First-principles data

crystal, space group, theory, result
AgAsS2, R-3, r²SCAN, rms displacement along one axis at 298 K (Ag) 0.170 Å; rms displacement along one axis at 298 K (As) 0.122 Å; rms displacement along one axis at 298 K (S) 0.128 Å
hexagonal Ba3NiRu2O9 (barium nickel ruthenium oxide), P63/mmc, r2SCAN+U, rms displacement along one axis at 298 K (Ba) 0.082 Å; rms displacement along one axis at 298 K (Ni) 0.068 Å; rms displacement along one axis at 298 K (Ru) 0.059 Å; rms displacement along one axis at 298 K (O) 0.088 Å
orthorhombic CaCuO2 (calcium copper oxide), Cmcm, r²SCAN, rms displacement along one axis at 298 K (Ca) 0.082 Å; rms displacement along one axis at 298 K (Cu) 0.078 Å; rms displacement along one axis at 298 K (O) 0.090 Å
γ′-GaSe, -, r2SCAN+rVV10, rms displacement along one axis at 298 K (Ga) 0.108 Å; rms displacement along one axis at 298 K (Se) 0.105 Å
tetragonal Sr2Fe2OS2F2, I4/mmm, r²SCAN, rms displacement along one axis at 298 K (Sr) 0.090 Å; rms displacement along one axis at 298 K (Fe) 0.100 Å; rms displacement along one axis at 298 K (O) 0.111 Å; rms displacement along one axis at 298 K (S) 0.091 Å; rms displacement along one axis at 298 K (F) 0.098 Å
rhombohedral TlHoS2 (thallium holmium sulfide), R-3m, r2SCAN+rVV10, rms displacement along one axis at 298 K (Tl) 0.147 Å; rms displacement along one axis at 298 K (Ho) 0.087 Å; rms displacement along one axis at 298 K (S) 0.093 Å
orthorhombic SrScAsH2, Cmcm, r²SCAN, rms displacement along one axis at 298 K (Sr) 0.088 Å; rms displacement along one axis at 298 K (Sc) 0.078 Å; rms displacement along one axis at 298 K (As) 0.082 Å; rms displacement along one axis at 298 K (H) 0.151 Å
orthorhombic CuGaS2 (copper gallium sulfide), Pmn21, r²SCAN, rms displacement along one axis at 298 K (Cu) 0.125 Å; rms displacement along one axis at 298 K (Ga) 0.095 Å; rms displacement along one axis at 298 K (S) 0.092 Å